Computed values

With DFT-PBEsol, we obtain for IrRu5 [Cmmm] a density of states within about 0.2 eV of the Fermi energy of 0.995 states/eV per atom.
Calculations on Sc4C2SbP [P-6m2] with HISS yield a density of states within about 0.2 eV of the Fermi energy of 0.155 states/eV per atom.
Calculations on ordered PbGe0.5Sn0.5 [Pmm2] (at a pressure of 3 GPa) with r2SCAN+rVV10+SOC yield a density of states within about 0.2 eV of the Fermi energy of 0.147 states/eV per atom.
With DFT-PBEsol, we obtain for Hf2Ru [P4/mmm] (fixed Ta2Ru cell) a density of states within about 0.2 eV of the Fermi energy of 0.716 states/eV per atom.
Calculations on GaMnV [I4mm] (uniaxially strained by +0.75% along [001]) with DFT-HSE06 yield a density of states within about 0.2 eV of the Fermi energy of 0.554 states/eV per atom, a mean magnitude of the group velocity on the Fermi surface of 4.232 10⁵ m/s, a total energy per atom referenced to zero strain of 0.465 meV per atom and a uniaxial stress (tension positive) of 1.369 GPa.
Calculations on MoCo [P4/mmm] with DFT-r2SCAN yield a density of states within about 0.2 eV of the Fermi energy of 0.558 states/eV per atom and a mean magnitude of the group velocity on the Fermi surface of 6.011 10⁵ m/s.
With BEEF-vdW, we obtain for Al3Ti [P4/mmm] a density of states within about 0.2 eV of the Fermi energy of 0.782 states/eV per atom and a mean magnitude of the group velocity on the Fermi surface of 3.846 10⁵ m/s.
Calculations on AsGeTi [P4/nmm] with DFT (LDA) yield a density of states within about 0.2 eV of the Fermi energy of 0.399 states/eV per atom.
Calculations on Li5Pt [P4/mmm] with TPSS yield a density of states within about 0.2 eV of the Fermi energy of 0.357 states/eV per atom.
With SCAN+rVV10, we obtain for C15 TaV2 [Fd-3m] (+0.8% isotropic strain within the (111) plane) a density of states within about 0.2 eV of the Fermi energy of 1.443 states/eV per atom, a total energy per atom referenced to zero strain of 0.293 meV per atom and a ⟨σ∥⟩ (tension positive) of 0.875 GPa.
With HSE12s, we obtain for AgBa2Sr [P4/mmm] a density of states within about 0.2 eV of the Fermi energy of 1.061 states/eV per atom and a mean magnitude of the group velocity on the Fermi surface of 2.230 10⁵ m/s.
With DFT-PBEsol, we obtain for HfMoGaC [P-3m1] a density of states within about 0.2 eV of the Fermi energy of 0.317 states/eV per atom, an isotropic shear modulus μ (Hill approximation) of 116.7 GPa, an E_Hill of 287.2 GPa, an elastic stiffness c11 of 324.3 GPa, an elastic stiffness c12 of 101.6 GPa and an elastic stiffness c13 of 114.3 GPa.